We ran r²SCAN on monoclinic CoTi₄S₈ (C2/m, monoclinic) and found that its mean linear thermal expansion at 300 K in the full quasi-harmonic approximation by r2SCAN is 17.0 10⁻⁶/K and its share of the positive part of the expansion at 300 K that modes with a negative Grüneisen parameter cancel, by r2SCAN is 0.00 %.